{"formula": "KAtO₃", "sg": "R3m", "xc": "r²SCAN", "At–O nearest-neighbor distance [angstrom]": 1.97, "K–O nearest-neighbor distance [angstrom]": 3.01}
{"formula": "K₂CdP₂O₆", "sg": "C2/m", "xc": "r²SCAN", "P–O nearest-neighbor distance [angstrom]": 1.53, "Cd–O nearest-neighbor distance [angstrom]": 2.28, "K–O nearest-neighbor distance [angstrom]": 2.78}
{"formula": "EuInGe₂O₇", "sg": "C2", "xc": "r²SCAN", "Ge–O nearest-neighbor distance [angstrom]": 1.74, "In–O nearest-neighbor distance [angstrom]": 2.13, "Eu–O nearest-neighbor distance [angstrom]": 2.28}
{"formula": "CmHAt₂", "sg": "P6₃/mmc", "xc": "r²SCAN+rVV10", "d_NN(Cm–H) [angstrom]": 2.37, "d_NN(Cm–At) [angstrom]": 3.26}